[OFR2] Rh3Zn2Sb (P-3m1): electronic DOS in a window of about ±0.2 eV centered on the Fermi energy = 0.549 states/eV per atom
[PBEsol] PtAsS (Pmn21): electronic DOS in a window of about ±0.2 eV centered on the Fermi energy = 0.572 states/eV per atom, GH = 38.33 GPa, Hill-averaged Young's modulus = 105.2 GPa, orientationally averaged unscreened plasma frequency = 4.240 eV, mean ρ0 × λ over crystal directions = 13.68 10⁻¹⁶ Ω m², Poisson's ratio (Voigt–Reuss–Hill average) = 0.373